formula, space group, case, theory, result
strontium tungsten nitride (SrWN3), C2/m, calculated at 300 K, DFT-r2SCAN, median free path (heat carriers) 40 nm; median speed (heat carriers) 2.5 km/s; median lifetime (heat carriers) 14 ps
Ag2S3, Fdd2, -, r2SCAN and r2SCAN+rVV10, largest Pockels coefficient 2.42 pm/V; largest n3r 50.7 pm/V; largest n3r over the permittivity along the field 5.56 pm/V